Simulation summary

At the HSE06 + SOC level, rhombohedral Bi₂Te₃ [#166] shows a conduction-band effective mass along the lightest axis of 0.11 m_e, an electron effective mass along the heaviest direction of 1.3 m_e, a m_e* (DOS) of 0.35 m_e, a conduction band effective density of states N_c at 300 K of 5.2e+18 per cm³, a m_h of 0.17 m_e and a hole effective mass along the lightest direction of 0.14 m_e. Measurements on it find an electron mass of 0.58 m_e (tetradymite, density-of-states) and a hole mass of 0.21 m_e (300 K).